Computed values

At the DFT (r2SCAN) level, Ba4Cr2K2O24Ru4Sr2TiZr (#12) shows a μ₀M (noncollinearity allowed) of 0.08 T and a m_net per magnetic atom (spins free to rotate) of 0.55 μ_B.